Simulation summary

rhombohedral ordered PbZr0.5Ti0.5O3 (R3m), Ni at an interstitial site (Ni_{i}) by r2SCAN with HSE06 band edges (remark: further charges may be stable) -> ZPL energy for hole capture by the +1 charge state 2.15 eV, Franck–Condon shift for hole capture at charge +1 1.03 eV, average phonon energy for hole capture in charge state +1 55 meV, lower-bound Huang-Rhys factor for capture of a hole by the defect with charge +1 18.9, classical nonradiative hole-trapping barrier (defect charge +1 before capture) 0.30 eV, emission peak energy for radiative hole capture in charge state +1 1.12 eV